DFT results

Crystal; Symmetry; Functional; Hull distance [meV/atom]; Cohesive energy [eV atom⁻¹]; Volumetric mass density [g/cm^3]
CdZnO2; Cmc21; r²SCAN; 70; 3.43; 6.75